{"formula": "monoclinic Ba3V4O13", "sg": "C2/c", "xc": "DFT (PBE)", "remark": "it relaxed far from the starting structure", "electronic permittivity": 3.43}
{"formula": "orthorhombic RbYbBr3", "sg": "Pnma", "xc": "r2SCAN and r2SCAN+rVV10", "electronic permittivity": 3.30, "ionic permittivity": 3.56, "refractive index": 1.82, "birefringence": 0.016, "reflectance below the gap": 0.084, "electronic polarisability [Å³ per formula unit]": 17.6}
{"formula": "monoclinic Sr3CuTa2O9", "sg": "C2/m", "xc": "r2SCAN and HSE06", "remark": "has imaginary modes", "electronic permittivity": 4.12, "refractive index": 2.03, "birefringence": 0.028, "reflectance below the gap": 0.115, "electronic polarisability [Å³ per formula unit]": 23.5, "highest polar longitudinal frequency [cm-1]": 874}
{"formula": "trirutile cobalt(II) tantalate", "xc": "HSE06, on the structure from r2SCAN+U", "electronic permittivity": 4.81}